First-principles data

β-zirconium by r2SCAN meta-GGA -> volume of the unit cell 45.87 Å³, number of atoms in the cell 2
CaCu₂O₃ (calcium copper oxide) [Pmmn, orthorhombic] by rev-vdW-DF2 -> unit cell volume 147.8 Å³, number of atoms in the cell 12
GaNbSe₂Te₂ [P6̄m2, hexagonal] by rev-vdW-DF2 -> volume of the unit cell 143.6 Å³, number of formula units Z 1
Na₂UF₈ (sodium uranium fluoride) [I4/mmm, tetragonal] by r2SCAN meta-GGA -> unit cell volume 316.3 Å³, number of formula units Z 2